Simulation summary

Formula & Symmetry & System & Method & Remark & Result \\
\hline
Ba2ZnWS6 & Fm-3m & - & PET-MAD-S 1.6 (machine-learned potential) & - & lowest optical phonon at the zone centre (negative if imaginary) -64.27 cm⁻¹ \\
a-Hf0.37Ta0.3Si0.27Nb0.06O2.18 & - & - & r2SCAN with HSE06's shift & a learned potential made the glass & calculated Tauc gap 4.743 eV; refractive index at 633 nm 1.944 \\
Ir2BiO6 & P-31m & (11-20) surface, 5.3 Å film & hybrid DFT (HSE06) & not the ground state & largest spin moment on one atom 0.262 μB \\
CrFeRh & I4mm & - & DFT (r2SCAN) & - & resistivity times mean free path along worst axis 161 ×10⁻¹⁶ Ω m² \\
film of ZrZn2 on 3C-SiC(001) & - & - & DFT (r2SCAN) & - & interface energy 1.62 J/m² \\
LiSr2(CN2)Br3 & Fd-3m & interstitial H & hybrid DFT (HSE06) & - & transition level above valence band (+1/-1) 3.17 eV; transition level below conduction band (+1/-1) 2.05 eV \\
Ti5AgGa3 & P63/mcm & - & DFT (r2SCAN) & - & electrons per atom (filled shells, Ga 4p) 2.7; band centre from the Fermi level (filled shells, Ga 4p) -2.42 eV \\
Ca2ZnSi & Amm2 & - & DFT (r2SCAN) & - & shear modulus 31.8 GPa; Young's modulus 77.2 GPa; Poisson ratio 0.21; density 2.86 g/cm³; hydrostatic bulk modulus 44.3 GPa; universal anisotropy index 0.26 \\